Calculated properties

Task: estimate the PBEsol result for sphalerite-type CdTe.
Answer: unit cell volume 273.7 Å³ and number of formula units Z 4

Q: What does r2SCAN give for HfK2TeO6 (Fm-3m)?
A: The volume of the conventional unit cell (40 atoms) is 513.6 Å³ and the volume per atom is 12.84 Å³.

Q: What does r2SCAN+rVV10 give for Be2LiNaF6 (I-42d)?
A: The unit-cell volume is 492.4 Å³ and the number of formula units Z is 4.

Task: estimate the PBEsol result for In2Mn (P4/mmm).
Answer: unit cell volume 61.14 Å³, number of atoms in the cell 3 and volume per atom 20.38 Å³

Task: estimate the r2SCAN result for CdAlSbTe (Pmm2).
Answer: volume of the conventional unit cell (Z = 1) 128.8 Å³

Q: What does r2SCAN+rVV10 give for As2PoTe2 (C2/m)?
A: The unit cell volume (20 atoms) is 596.8 Å³ and the volume per atom is 29.84 Å³.

Q: What does vdW-DF-C09 give for SrAg (R-3m)?
A: The unit cell volume (hexagonal axes, 12 atoms) is 407.5 Å³ and the volume per atom is 33.95 Å³.

Task: estimate the HSE06+D3 result for C3H9ClSi (P21/m).
Answer: unit cell volume (Z = 2) 313.1 Å³

Task: estimate the MACE-MPA-0 (machine-learned potential) result for L11 CoPt.
Answer: volume of the unit cell (hexagonal axes) 82.25 Å³ and number of atoms in the cell 6

Q: What does r2SCAN+SOC give for TiTaMoIr (F-43m)?
A: The cell volume is 250.7 Å³ and the number of formula units Z is 4.

Q: What does HSE06 give for GaTb3S2 (C2/m)?
A: The unit-cell volume (24 atoms) is 548.4 Å³ and the volume per atom is 22.85 Å³.

Q: What does r2SCAN give for Cu4CaBaSi4 (Cmmm)?
A: The conventional cell volume is 349.9 Å³ and the number of formula units Z is 2.

Task: estimate the r2SCAN0 result for NbIr (P4/mmm).
Answer: unit cell volume (2 atoms) 31.10 Å³

Q: What does PBEsol give for Pt (Fm-3m)?
A: The unit cell volume (4 atoms) is 60.07 Å³.

Q: What does MACE-MPA-0 (machine-learned potential) give for AgCl (P63mc)?
A: The unit cell volume is 112.4 Å³ and the number of atoms in the cell is 4.

Q: What does LAK give for CdSnTe2 (P4/mmm)?
A: The conventional cell volume (Z = 1) is 128.7 Å³.